[HSE06] LaTiCu2Ni2 [P-3m1]: calculated band gap = 0.0 eV
[HSE06] Ca3NbAs3O [Pnma]: calculated band gap = 1.8 eV
[r²SCAN] monoclinic SrRhPb [C2/m, no. 12]: calculated band gap = 0.0 eV
[HSE06] MnGa14AlO24 [P1]: calculated band gap = 3.0 eV
[HSE06] trigonal Sr₃Mn₂WO₉ [P3̄m1, no. 164]: calculated band gap = 0.0 eV
[r2SCAN+SOC] tetragonal ordered LaNiSn₀.₅Si₀.₅As [P4mm, no. 99], +1% biaxial strain in the (001) plane: calculated band gap = 0.0 eV
[r²SCAN] Ti3MoMn [Cmcm]: calculated band gap = 0.0 eV
[PBEsol] orthorhombic InAl₂PAs₂ [Imm2, no. 44], at 2 GPa: calculated band gap = 1.4 eV